Computed values

compound	method	remark	result
amorphous Ta51Ga49 oxide	r2SCAN with HSE06's shift	a learned potential made the glass	theoretical Tauc band gap 4.791 eV; refractive index n at λ = 633 nm 1.966
non-crystalline Ge19Sb32Se49	r2SCAN with HSE06's shift	a learned potential made the glass; this method failed a lab check: Tauc gap, between like materials	theoretical Tauc band gap 0.783 eV